Simulation summary

Crystal  Space group  Case  Theory  Remark  Result
Ca3Mg2In2  Immm  -  DFT (r2SCAN)  -  L* 86; CIELAB a* -2; b* coordinate in CIELAB colour space 14; CIELAB chroma C* 14
Y5SbSe4  Immm  -  r2SCAN+rVV10  -  mean atomic volume 24.8 Å^3/atom
disodium cyanamide  C2/m  -  hybrid DFT (HSE06)  -  calculated lowest direct bandgap 4.76 eV
Sr2NiAg  Amm2  -  DFT (r2SCAN)  -  electronic density of states at the Fermi level N(E_F) 0.52 per eV per atom
Pd6SnBi  P4/mmm  119Sn Mössbauer parameters  DFT (r2SCAN)  -  Sn isomer shift relative to CaSnO3 or SnO2 1.69 mm/s; quadrupolar splitting for Sn 0.16 mm/s; EFG V_zz (Sn) -1.92 ×10²¹ V/m²; EFG asymmetry (Sn) 0.00
Ga2Te3  Imm2  -  HSE06 with spin–orbit coupling  -  a-axis Seebeck coefficient α_a (undoped, T = 600 K) -22 μV K⁻¹; a-axis Seebeck coefficient α_a (undoped, T = 900 K) -11 μV K⁻¹; thermopower S (undoped, b direction, 600 K) -954 μV K⁻¹; thermopower S (undoped, b direction, 900 K) -736 μV K⁻¹; Seebeck tensor component S_cc at 600 K without doping -512 μV K⁻¹; Seebeck tensor component S_cc at 900 K without doping -390 μV K⁻¹
La2Zr2O5S2  I4/mmm  n-type conduction  HSE06 with spin–orbit coupling  -  S (900 K, doping 1e+18 cm⁻³) -577 μV K⁻¹; S (900 K, doping 1e+19 cm⁻³) -379 μV K⁻¹; S (900 K, doping 1e+20 cm⁻³) -186 μV K⁻¹; S (900 K, doping 1e+21 cm⁻³) -76 μV K⁻¹
LiO3  Imm2  -  HSE06, on the structure from r2SCAN  -  high-frequency dielectric constant 2.85
epsilon-Bi2O3  Pccn  Mg on Bi's site  r2SCAN with HSE06 band edges  -  (0/-) thermodynamic transition level above the valence band edge 0.72 eV; (0/-) thermodynamic transition level below the conduction band edge 2.55 eV
Au (100)/PbF4 (001) stack  -  -  r2SCAN+rVV10 with HSE06 band edges  this method failed a lab check: a barrier's change between two metals on one substrate  electron barrier height -0.00990 eV; hole barrier height 3.77 eV
MoSTe/ZrS2 van der Waals heterostructure  -  -  r2SCAN+rVV10 with HSE06 band edges  unreliable, as it has next to no gap  conduction band offset ΔE_c (positive if lower in ZrS2) 1.25 eV
C32H20Co2N2O8  C2/m  -  r2SCAN+rVV10  -  mean atomic volume 9.9 Å^3/atom